Boltzmann equation in the hybrid HSE06 run on Cs4FeRuO6 in C2, temperature: 300 finished: mode-averaged relative phonon linewidth ⟨Γ/ω⟩ (HSE06 + BTE, 300 K) = 7.56 %, coherence fraction κ_C/κ_L at 300 K (HSE06, BTE) = 42.38 %
Boltzmann equation in the hybrid HSE06 run on Ra2BaCoO4(O2) in P-1, temperature: 300 finished: mode-averaged relative phonon linewidth ⟨Γ/ω⟩ (HSE06 + BTE, 300 K) = 12.80 %